Computed values

r2SCAN with HSE06's shift predicts that a-Te-S-Ge-Se (25 at.% S, 21 at.% Ge and 8 at.% Se, balance Te) (remark: a learned potential made the glass) has an index of refraction (n) for 1550 nm light of 3.281.
DFT (r2SCAN) predicts that BaCaCuSr₂ (space group P4/mmm) has a shear modulus μ of 9.7 GPa, a Young's modulus of 24.6 GPa, a Poisson's ratio of 0.26, a density of 3.07 g cm⁻³, an inverse volume compressibility of 17.2 GPa and a universal anisotropy index (5G_V/GR + KV/KR − 6) of 0.01.
HSE06 + SOC predicts that conduction-band electrons in moganite (O₂Si) has a thermopower S with 1e+18 carriers/cm³ at 600 K of -493 uV/K, a thermopower S with 1e+19 carriers/cm³ at 600 K of -298 uV/K and a thermopower S with 1e+20 carriers/cm³ at 600 K of -124 uV/K.
r2SCAN+rVV10 gives HfSe₄Sn (space group C2/m) (calculated at 300 K) a median mean free path of heat carriers of 46 nm, a median speed of heat-carrying phonons of 2.0 km s⁻¹ and a median phonon scattering time for heat-carrying modes of 23 ps.